DFT results

GGA-PBE run on lithium metagermanate (Li2GeO3) (Cmc21) finished: unit cell volume (24 atoms) = 264.2 Å³